[PET-MAD-S 1.6 (machine-learned potential)] AlGa4P4Sb (R3m): cell volume V (hexagonal axes) = 655.2 Å³, number of atoms in the cell = 30
[PBE] PtNi3Si4 (Amm2): conventional cell volume = 200.9 Å³, number of atoms in the cell = 16
[r2SCAN] CaNiIn4 (No. 63): unit-cell volume = 536.9 Å³, number of formula units Z = 4, volume per atom = 22.37 Å³
[r2SCAN+D4] S2O3Cl3 (No. 5): cell volume V = 699.8 Å³, number of atoms in the cell = 32
[GFN1-xTB (tight binding)] Si8CGe7 (No. 38): unit cell volume = 678.1 Å³, number of atoms in the cell = 32
[r2SCAN] Ag2ZnSiO4 (No. 7): conventional cell volume (16 atoms) = 207.5 Å³
[HSE06] NiCu6Al7 (P2/m): volume of the unit cell (Z = 1) = 181.8 Å³
[HSE06] Sb (P63/mmc) (remark: doubtful: it relaxed to a cell whose proportions differ from the given one's by over 8%): conventional cell volume = 52.87 Å³, number of atoms in the cell = 2
[r2SCAN] LiCu4FeO8 (No. 216): volume of the conventional unit cell (Z = 4) = 552.7 Å³, volume per atom = 9.870 Å³
[optB88-vdW] Y2MgAl (No. 123): cell volume = 100.7 Å³, number of formula units Z = 1
[HISS+SOC] TlSe-type InGaTe2: unit cell volume = 490.4 Å³, number of formula units Z = 4
[r2SCAN] X2-scandium monosilicate (No. 15): unit cell volume = 750.1 Å³, number of formula units Z = 8